{"compound": "cubic BaMg15Se16", "space_group": "I-43m", "method": "r²SCAN", "formation energy per atom [eV atom⁻¹]": -1.5}
{"compound": "triclinic Ca4O12Sn3Ti", "space_group": "P-1", "method": "HSE", "formation energy per atom [eV atom⁻¹]": -2.5}